Calculated properties

CsInO2 (space group R3m, no. 160) by TM -> cell volume (hexagonal axes) 204.9 Å³, number of formula units Z 3, volume per atom 17.08 Å³
HgZnTe2 (space group P3m1) by DFT-PBEsol -> cell volume (4 atoms) 124.8 Å³
LaAgAu (space group P-6m2, no. 187) by DFT (r2SCAN) -> cell volume (Z = 1) 73.47 Å³
Zr3S3Se2Te (space group P3m1, no. 156) by rVV10 -> cell volume (Z = 1) 227.8 Å³, volume per atom 25.31 Å³
tetradymite-type Bi2TeSe2 by HSE06+D3 -> cell volume (hexagonal axes, 15 atoms) 433.9 Å³
Sb2Te3 (antimony(III) telluride) (space group R-3m, no. 166) by r2SCAN+D3(BJ) -> cell volume (hexagonal axes, Z = 3) 487.3 Å³
Ge3ZrSn2O9 (space group P-3m1, no. 164) by DFT-PBE -> cell volume (Z = 1) 213.6 Å³
Ti2Mo2C3Si (space group P6_3/mmc, no. 194) by DFT-PBE -> cell volume 186.9 Å³, number of formula units Z 2